First-principles data

Crystal, Symmetry, Functional, Remark, Result
In2CuPd3Mn2, R3m, r²SCAN, -, "volume of the conventional unit cell (hexagonal axes, 24 atoms) 381.8 Å³"
MnSc2O4, P4/ncc, PBE+U, -, cell volume V 328.7 Å³; number of atoms in the cell 28
AlCuTi6, P-6m2, r²SCAN, -, unit-cell volume 129.4 Å³; number of atoms in the cell 8
Ca4Bi2O, I4/mmm, PBEsol+D4+SOC, -, volume of the unit cell 354.0 Å³; number of formula units Z 2; volume per atom 25.28 Å³
Cd6TeS4Se, Cm, Stillinger-Weber (force field), -, cell volume 639.8 Å³; number of atoms in the cell 24
PtPdLu4N4, Cmmm, PET-OMat-S (machine-learned potential), -, cell volume V (20 atoms) 282.6 Å³
FeTe, P63/mmc, GGA-PBEsol, -, unit cell volume 69.11 Å³; number of formula units Z 2
ScRbTe2, P-3m1, r²SCAN+rVV10, -, volume of the unit cell 135.5 Å³; number of atoms in the cell 4; volume per atom 33.87 Å³
Fe3Sb7O14Br2, R3, r²SCAN+U+rVV10, -, "cell volume V (hexagonal axes, Z = 3) 1418 Å³; volume per atom 18.18 Å³"
La2AsBi, P4/mmm, HSE03, -, unit cell volume 131.8 Å³; number of formula units Z 1
Mn2Na14O9, P-3, r²SCAN+U, -, unit-cell volume (Z = 1) 353.0 Å³
Ti5Cl4, P3m1, r²SCAN+D4, -, unit cell volume 168.8 Å³; number of formula units Z 1
ScAlN2, Cmmm, HSE, -, volume of the unit cell 204.7 Å³; number of formula units Z 4
TaLa2KO6, P21/c, GGA-PBEsol, -, volume of the unit cell (20 atoms) 307.4 Å³; volume per atom 15.37 Å³
B3Al5As3Sb5, R3m, r²SCAN, -, unit cell volume (hexagonal axes) 1101 Å³; number of formula units Z 3
Sn4AuNi, P21/c, GGA-PBEsol, -, unit cell volume 269.9 Å³; number of formula units Z 2
Ba2YTaO6, P4/mmm, GGA-PBEsol, -, volume of the unit cell (10 atoms) 149.6 Å³; volume per atom 14.96 Å³
CaBaAs2, P-6m2, r²SCAN, -, unit cell volume 126.4 Å³; number of formula units Z 1; volume per atom 31.60 Å³
SmTe, Pm-3m, HSE, -, unit cell volume 56.16 Å³; number of formula units Z 1; volume per atom 28.08 Å³
Hf2Si2PCl, P4mm, PET-OMAD-S (machine-learned potential), -, conventional cell volume (Z = 1) 99.11 Å³
CaHf(BO3)2, R-3, PBE0, -, unit cell volume (hexagonal axes) 339.0 Å³; number of atoms in the cell 30
TiZrTe4, P2/m, r²SCAN+rVV10, -, volume of the unit cell 174.7 Å³; number of formula units Z 1; volume per atom 29.11 Å³
CoCaPH, R-3m, HSE, -, volume of the conventional unit cell (hexagonal axes) 342.8 Å³; number of atoms in the cell 24; volume per atom 14.29 Å³
Ni5Ag, Cmmm, r²SCAN, doubtful, volume of the conventional unit cell 139.6 Å³; number of formula units Z 2; volume per atom 11.64 Å³
Be3SrO4, P-62c, r²SCAN, -, volume of the unit cell 162.6 Å³; number of formula units Z 2; volume per atom 10.16 Å³
LiGeBr3, Pna21, r²SCAN+rVV10, -, cell volume (20 atoms) 512.4 Å³
YPt2In, Amm2, r²SCAN, -, conventional cell volume 163.6 Å³; number of atoms in the cell 8; volume per atom 20.45 Å³
FeRb2Cl5, P4/mmm, r²SCAN+U, -, unit-cell volume 246.2 Å³; number of atoms in the cell 8; volume per atom 30.77 Å³
MoSe2, P21/m, r²SCAN+D3(BJ), -, cell volume V 127.6 Å³; number of atoms in the cell 6; volume per atom 21.27 Å³
Li2FeCrF7, Imm2, PBE+U, -, cell volume (44 atoms) 561.0 Å³
CdPd2Pt, P4/mmm, DFT-LDA, -, unit cell volume (Z = 1) 60.50 Å³
TiZrPb2O6, I4mm, GGA-PBE, -, unit cell volume (20 atoms) 280.6 Å³; volume per atom 14.03 Å³